CrTaO4 (space group I41md) | r2SCAN+U | isochoric heat capacity CV at T = 50 K: 12.0 J/(mol K) | isochoric heat capacity CV at T = 100 K: 37.2 J/(mol K) | isochoric heat capacity CV at T = 200 K: 82.8 J/(mol K) | isochoric heat capacity CV at T = 298 K: 109.2 J/(mol K) | isochoric heat capacity CV at T = 600 K: 136.8 J/(mol K) | isochoric heat capacity CV at T = 1000 K: 144.6 J/(mol K)
LaCuO3 (space group R-3c), -3% uniaxial strain along [0001], other dimensions held | PBEsol+DMFT | Sommerfeld constant: 3.545 mJ/(mol K²)